Simulation summary

DFT-r2SCAN gives VSn (I4/mmm) a unit-cell volume (8 atoms) of 152.1 Å³ and a volume per atom of 19.01 Å³.
MACE-MPA-0 (a learned potential that was trained on PBE), at its own relaxed structure and not DFT's predicts that YbCl2 (Pbca) has a cell volume of 583.7 Å³ and a number of formula units Z of 8.
vdW-DF3-opt2 predicts that ZnTeSe2 (C2/m) has a volume of the conventional unit cell (8 atoms) of 190.6 Å³ and a volume per atom of 23.82 Å³.
DFT-r2SCAN predicts that ZrTaC2 (P4/mmm) has a volume of the unit cell (4 atoms) of 47.89 Å³ and a volume per atom of 11.97 Å³.
DFT-r2SCAN gives HfZrTiNi2Pd2As4 (Pm) a volume of the unit cell (Z = 1) of 182.9 Å³.
PET-OMAD-S (machine-learned potential) predicts that RuIr3 (Pmmm) has a cell volume (Z = 1) of 55.46 Å³ and a volume per atom of 13.87 Å³.
DFT-r2SCAN predicts that ScZrAs2 (I41/amd) has a cell volume V of 325.1 Å³ and a number of atoms in the cell of 16.
SG4 predicts that Ag2Cu3 (C2/m) has a unit cell volume (Z = 2) of 135.8 Å³.
DFT-r2SCAN predicts that ordered ZnSe0.5Te0.25S0.25 (Pm) has a unit cell volume of 186.5 Å³ and a number of atoms in the cell of 8.
BEEF-vdW predicts that Mg4RuAg3 (P4/mmm) has a unit cell volume of 144.9 Å³ and a number of atoms in the cell of 8.
DFT-PBEsol gives Ag2TaNbO6 (P4/m) a volume of the conventional unit cell of 119.8 Å³, a number of formula units Z of 1 and a volume per atom of 11.98 Å³.
r2SCAN+U gives Sr2LaCoO5 (P21/m) a cell volume V (Z = 2) of 267.5 Å³.
Stillinger-Weber (force field) predicts that Hg4Zn2Se3S3 (Cm) has a unit cell volume of 593.5 Å³, a number of formula units Z of 2 and a volume per atom of 24.73 Å³.
DFT-PBEsol gives ScTe (P63/mmc) a volume of the unit cell of 194.8 Å³ and a number of formula units Z of 4.
DFT-r2SCAN gives UNi2Si3 (I4/mmm) a unit cell volume of 361.9 Å³ and a number of atoms in the cell of 24.
PET-MAD-S 1.6 (machine-learned potential) gives WAl5 (P6322) a cell volume V of 180.9 Å³ and a number of atoms in the cell of 12.